Simulation summary

When MgNiGe2O6 (space group C2/c, monoclinic) is calculated with harmonic phonons in HSE06 (as a correction to r2SCAN's, with PBEsol+U's Born charges), the lattice vibrational entropy at 298 K from HSE06 harmonic phonons is 164 J/(mol K), the HSE06 harmonic constant-volume heat capacity CV at 298 K is 179 J/(mol K), the ω_upper/ω_lower of the lowest phonon gap (HSE06, 1 if none) is 1.03, the HSE06 highest zone-center phonon frequency without the non-analytical correction is 851 cm⁻¹, the frequency of the most unstable phonon mode in HSE06 (negative, or 0 if all modes are stable) is 0 cm⁻¹ and the lowest ω_opt(Γ) from HSE06 (< 0 if imaginary) is 118 cm⁻¹.
When YSi2NbO8 (space group I-4m2, tetragonal) is calculated with DFT (PBEsol), the lowest ω_opt(Γ) (< 0 if imaginary) is 109.1 cm⁻¹, the mean clamped-ion dielectric constant is 4.502, the mean linear thermal expansivity at 300 K is 2.840 ×10⁻⁶ K⁻¹, the mode-averaged Grüneisen parameter at T = 300 K is 0.685, the isobaric heat capacity at 300 K is 203.3 J/(mol K) and the absolute entropy at 298.15 K is 176.4 J/(mol K).
We ran r2SCAN meta-GGA on Al6C3N2 (space group R-3m) and found that its E_hull is 101 meV/atom, its cohesive energy (E_coh) is 5.54 eV per atom, its Fermi-level density of states is 0.05 per eV per atom, its unenhanced Sommerfeld coefficient γ is 1.3 mJ/(mol K²) and its crystallographic density Dx is 3.04 g/cm3. Experiment gives Al6C3N2 (R-3m) a density of 3.076 g/cm³ (X-ray density, X-ray diffraction).
We ran r2SCAN meta-GGA on Pd4AuSe8 (space group F-43m) and found that its E_hull is 49 meV/atom, its cohesive energy (E_coh) is 3.34 eV per atom, its Fermi-level density of states is 0.45 per eV per atom, its unenhanced Sommerfeld coefficient γ is 13.9 mJ/(mol K²), its crystallographic density Dx is 7.02 g/cm3 and its ΔHf (incl. SOC) is -0.255 eV per atom.
When ScTa2Ga4 (space group I4/mmm, tetragonal) is calculated with r2SCAN meta-GGA, the E_hull is 38 meV/atom, the cohesive energy (E_coh) is 4.89 eV per atom, the Fermi-level density of states is 0.34 per eV per atom, the unenhanced Sommerfeld coefficient γ is 5.60 mJ/(mol K²), the crystallographic density Dx is 9.51 g/cm3 and the ΔHf (incl. SOC) is -0.422 eV per atom.
We ran r2SCAN+rVV10 on glassy SiBaPOx (Si:Ba:P = 50:25:25) (remark: a learned potential made the glass) and found that its S_vib(300 K) is 2.18 k_B per atom and its zero-point energy (ZPE) is 93.8 meV/atom.
We ran r2SCAN meta-GGA on La(SeO3)F (space group P-1, triclinic) and found that its molar heat capacity at constant volume at 50 K is 37.8 J/(mol K), its molar heat capacity at constant volume at 100 K is 70.8 J/(mol K), its molar heat capacity at constant volume at 200 K is 104.4 J/(mol K), its molar heat capacity at constant volume at 298 K is 121.2 J/(mol K), its molar heat capacity at constant volume at 600 K is 140.4 J/(mol K) and its molar heat capacity at constant volume at 1000 K is 145.8 J/(mol K).
We ran r2SCAN meta-GGA on La6Ir2C (space group P21/c, monoclinic) and found that its E_hull is 32 meV/atom, its cohesive energy (E_coh) is 5.56 eV per atom, its Fermi-level density of states is 0.95 per eV per atom, its unenhanced Sommerfeld coefficient γ is 20.25 mJ/(mol K²), its crystallographic density Dx is 8.02 g/cm3 and its ΔHf (incl. SOC) is -0.498 eV per atom.
We ran r2SCAN meta-GGA on ScZr (space group Pmmn, orthorhombic) and found that its E_hull is 20 meV/atom, its cohesive energy (E_coh) is 4.85 eV per atom, its Fermi-level density of states is 1.35 per eV per atom, its unenhanced Sommerfeld coefficient γ is 6.34 mJ/(mol K²) and its crystallographic density Dx is 4.72 g/cm3.
When NiPtTe10 (space group C2/m, monoclinic) is calculated with PBEsol+DMFT, the coefficient of the T-linear term in the electronic heat capacity is 14.16 mJ/(mol K²).
We ran PBEsol+DMFT on Zr2Ru3NiSi2Ge (space group Amm2) and found that its coefficient of the T-linear term in the electronic heat capacity is 15.489 mJ/(mol K²).
We ran r2SCAN, harmonic on InGa2AlO6 (space group Pna21) and found that its ratio of the frequencies just above and just below the lowest phonon gap in r2SCAN (1 for a gapless spectrum) is 1, its phonon zero-point energy computed with the r2SCAN functional is 73.8 meV/atom and its DFT (r2SCAN) vibrational entropy at T = 298 K is 172 J/(mol K).
We ran PBEsol+DMFT on Sr2CuPd3P4 (space group P-4m2, tetragonal) (lattice fixed to that of Sr2CuNi3P4) and found that its coefficient of the T-linear term in the electronic heat capacity is 8.17 mJ/(mol K²).
We ran r2SCAN+U on CuMnTeO6 (space group P42nm) and found that its E_hull is 0.0 meV/atom, its Fermi-level density of states is 0.16 per eV per atom, its unenhanced Sommerfeld coefficient γ is 3.33 mJ/(mol K²), its crystallographic density Dx is 6.07 g/cm3 and its ΔHf (incl. SOC) is -1.292 eV per atom.
We ran r2SCAN meta-GGA on Rb2AgHg (space group P21/m, monoclinic) and found that its E_hull is 22 meV/atom, its cohesive energy (E_coh) is 1.31 eV per atom, its Fermi-level density of states is 0.41 per eV per atom, its unenhanced Sommerfeld coefficient γ is 3.92 mJ/(mol K²), its crystallographic density Dx is 4.77 g/cm3 and its ΔHf (incl. SOC) is -0.113 eV per atom.
When BaTiSe3 (space group C2221, orthorhombic) is calculated with r2SCAN+rVV10, the E_hull is 0.0 meV/atom, the cohesive energy (E_coh) is 4.83 eV per atom, the Fermi-level density of states is 0.05 per eV per atom, the unenhanced Sommerfeld coefficient γ is 0.65 mJ/(mol K²) and the crystallographic density Dx is 5.43 g/cm3.
When Ag2AlBSe4 (space group I-4, tetragonal) is calculated with DFT (PBEsol), the mean linear thermal expansivity at 300 K is 5.883 ×10⁻⁶ K⁻¹, the mode-averaged Grüneisen parameter at T = 300 K is 0.729, the isobaric heat capacity at 300 K is 179.44 J/(mol K) and the absolute entropy at 298.15 K is 279.28 J/(mol K).
When Y5Pd4In (space group P4/mmm) is calculated with PBEsol+DMFT, the coefficient of the T-linear term in the electronic heat capacity is 13.83 mJ/(mol K²).
When monoclinic InSe is calculated with r2SCAN+rVV10, the molar heat capacity at constant volume at 50 K is 21.4 J/(mol K), the molar heat capacity at constant volume at 100 K is 37.2 J/(mol K), the molar heat capacity at constant volume at 200 K is 46.0 J/(mol K), the molar heat capacity at constant volume at 298 K is 48.0 J/(mol K), the molar heat capacity at constant volume at 600 K is 49.4 J/(mol K) and the molar heat capacity at constant volume at 1000 K is 49.8 J/(mol K). When InSe (phase not stated) is measured, the heat capacity is 49.8 J/(mol K) (powder, 298.15 K, average of two measurements).
When ScSbO4 (space group Cmmm, orthorhombic) is calculated with PBEsol, quasi-harmonic to first order, at constant pressure, with the electrons' part, if any, the Cp at 300 K (PBEsol) is 112.8 J/(mol K).
When Y2FeIrSi2 (space group P-4m2, tetragonal) is calculated with r2SCAN meta-GGA, the E_hull is 76 meV/atom, the cohesive energy (E_coh) is 5.69 eV per atom, the Fermi-level density of states is 0.43 per eV per atom, the unenhanced Sommerfeld coefficient γ is 6.12 mJ/(mol K²), the crystallographic density Dx is 7.26 g/cm3 and the ΔHf (incl. SOC) is -0.792 eV per atom.
We ran PBEsol+DMFT on a (001) film of Co2Pt (roughly 11 Å in thickness, outermost Co sites occupied by Rh) and found that its coefficient of the T-linear term in the electronic heat capacity is 40.92 mJ/(mol K²).
When Mn11Si5 (space group Pm-3m) is calculated with r2SCAN meta-GGA, the E_hull is 129 meV/atom, the cohesive energy (E_coh) is 3.88 eV per atom, the Fermi-level density of states is 0.54 per eV per atom, the unenhanced Sommerfeld coefficient γ is 20.2 mJ/(mol K²) and the crystallographic density Dx is 6.96 g/cm3.
When Pt2VSe6 (space group P21/m, monoclinic) is calculated with r2SCAN+rVV10, the E_hull is 60 meV/atom, the cohesive energy (E_coh) is 4.23 eV per atom, the Fermi-level density of states is 0.16 per eV per atom, the unenhanced Sommerfeld coefficient γ is 3.42 mJ/(mol K²), the crystallographic density Dx is 7.64 g/cm3 and the ΔHf (incl. SOC) is -0.517 eV per atom.